Computed values

With r²SCAN+rVV10, we obtain for CsNaZrSe3 [Cmcm] an electron density of states mass of 1.1 m_e, an effective density of conduction states at 300 K of 2.8e+19 per cm³, a distance to the next conduction band of 0.92 eV, a hole mass of 1.1 m_e, a hole density of states mass of 2.7 m_e and an effective density of valence states at 300 K of 1.1e+20 per cm³.

With DFT (r2SCAN), we obtain for RbK3(TeO3)2 [P-3] an electron density of states mass of 1.8 m_e, an effective density of conduction states at 300 K of 6.3e+19 per cm³, a distance to the next conduction band of 0.76 eV, a hole mass of 4.2 m_e, a hole density of states mass of 3.8 m_e and an effective density of valence states at 300 K of 1.8e+20 per cm³.

With DFT (r2SCAN), we obtain for CuGa3As2Se2 [P-4m2, No. 115] an electron density of states mass of 0.054 m_e, an effective density of conduction states at 300 K of 3.2e+17 per cm³, a distance to the next conduction band of 1.02 eV, a hole mass of 0.59 m_e, a hole density of states mass of 1.4 m_e and an effective density of valence states at 300 K of 4e+19 per cm³.

Calculations on RbLa(SO4)2 [P2/c, No. 13] with DFT (r2SCAN) yield an electron density of states mass of 49 m_e, an effective density of conduction states at 300 K of 8.5e+21 per cm³, a distance to the next conduction band of 0.00 eV, a hole mass of 19 m_e, a hole density of states mass of 17 m_e and an effective density of valence states at 300 K of 1.8e+21 per cm³.

Calculations on Cs3BAs2 [C2/c, No. 15] with r²SCAN+rVV10 yield an electron density of states mass of 1.2 m_e, an effective density of conduction states at 300 K of 3.4e+19 per cm³, a distance to the next conduction band of 0.26 eV, a hole mass of 3.1 m_e, a hole density of states mass of 5.8 m_e and an effective density of valence states at 300 K of 3.5e+20 per cm³.

Calculations on Ba3Sc(CO3)F7 [Cmcm, No. 63] with DFT (r2SCAN) yield an electron density of states mass of 17 m_e, an effective density of conduction states at 300 K of 1.8e+21 per cm³, a distance to the next conduction band of 0.00 eV, a hole density of states mass of 18 m_e, an effective density of valence states at 300 K of 1.9e+21 per cm³ and a distance to the next valence band of 0.00 eV.

With r²SCAN+U, we obtain for CeCoF6 [R-3m, No. 166] an electron density of states mass of 48 m_e, an effective density of conduction states at 300 K of 8.4e+21 per cm³, a distance to the next conduction band of its spin of 0.03 eV, a hole mass of 42 m_e, a hole density of states mass of 20 m_e and an effective density of valence states at 300 K of 2.2e+21 per cm³.

Calculations on C18H28Cl2F10P2Pd [P-1, No. 2] with r²SCAN+rVV10 yield an electron density of states mass of 16 m_e, an effective density of conduction states at 300 K of 1.6e+21 per cm³, a distance to the next conduction band of 0.89 eV, a hole density of states mass of 20 m_e, an effective density of valence states at 300 K of 2.3e+21 per cm³ and a distance to the next valence band of 0.27 eV.

Calculations on Rb2MnF6 [Fm-3m, No. 225] with r²SCAN+U yield an electron density of states mass of 5.0 m_e, an effective density of conduction states at 300 K of 2.8e+20 per cm³, a distance to the next conduction band of its spin of 0.12 eV, a distance to the conduction bottom of the other spin of 0.69 eV, a hole mass of 39 m_e and a hole density of states mass of 35 m_e.

Calculations on AuTaF6 [R-3, No. 148] with DFT (r2SCAN) yield an electron density of states mass of 0.88 m_e, an effective density of conduction states at 300 K of 2.1e+19 per cm³, a distance to the next conduction band of 1.56 eV, a hole mass of 5.1 m_e, a hole density of states mass of 16 m_e and an effective density of valence states at 300 K of 1.6e+21 per cm³.

Calculations on BaCoSiO4 [P6_3, No. 173] with r²SCAN+U yield an electron density of states mass of 0.61 m_e, an effective density of conduction states at 300 K of 1.2e+19 per cm³, a distance to the next conduction band of its spin of 0.12 eV, a hole mass of 43 m_e, a hole density of states mass of 17 m_e and an effective density of valence states at 300 K of 1.8e+21 per cm³.

Calculations on C18H15CrNO3 [P-1, No. 2] with r²SCAN+rVV10 yield an electron density of states mass of 6.2 m_e, an effective density of conduction states at 300 K of 3.9e+20 per cm³, a distance to the next conduction band of 0.03 eV, a hole density of states mass of 16 m_e, an effective density of valence states at 300 K of 1.7e+21 per cm³ and a distance to the next valence band of 0.00 eV.

With r²SCAN+U, we obtain for Mn6O7F5 [P1] an electron density of states mass of 12 m_e, an effective density of conduction states at 300 K of 1e+21 per cm³, a distance to the next conduction band of its spin of 0.18 eV, a hole mass of 15 m_e, a hole density of states mass of 9.7 m_e and an effective density of valence states at 300 K of 7.6e+20 per cm³.

With r²SCAN+rVV10, we obtain for CsCu2NbTe4 [Pna2_1, No. 33] an electron density of states mass of 3.3 m_e, an effective density of conduction states at 300 K of 1.5e+20 per cm³, a distance to the next conduction band of 0.00 eV, a hole mass of 0.87 m_e, a hole density of states mass of 1.4 m_e and an effective density of valence states at 300 K of 3.9e+19 per cm³.

Calculations on Tl2PdI4 [P4/mmm, No. 123] with r²SCAN+rVV10 yield an electron density of states mass of 0.70 m_e, an effective density of conduction states at 300 K of 1.5e+19 per cm³, a distance to the next conduction band of 2.80 eV, a hole mass of 0.54 m_e, a hole density of states mass of 0.51 m_e and an effective density of valence states at 300 K of 9.2e+18 per cm³.

Calculations on Na4P2O7 [P2_12_12_1, No. 19] with DFT (r2SCAN) yield an electron density of states mass of 0.55 m_e, an effective density of conduction states at 300 K of 1e+19 per cm³, a distance to the next conduction band of 0.62 eV, a hole mass of 24 m_e, a hole density of states mass of 24 m_e and an effective density of valence states at 300 K of 3e+21 per cm³.